Computed values

In(TeO3)Cl (P2_1/c) was studied in r²SCAN+rVV10, where its hull distance equals 0.0 meV atom⁻¹, its crystal binding energy relative to isolated atoms equals 3.97 eV per atom, its mass per unit volume equals 5.51 g cm⁻³ and its ΔEf with SOC equals -1.461 eV per atom.
Within PBEsol, Fe6B3N2 (R-3m) (at 6 GPa) is found to have a unit-cell parameter a of 3.264 Å, a length of lattice vector c of 32.73 Å, a mass per unit volume of 6.525 g cm⁻³, an avg. NN distance rNN of 1.835 Å and an avg. 1NN shell distance (B site) of 1.974 Å.
Within HSE06, the Cu 2p3/2 core level of SrCuO2 (Cmcm) is found to have a core-level-to-VBM binding energy difference of 929.87 eV.
Within HSE06, Ni2S (C2/c) is found to have a theoretical band gap of 0.0 eV.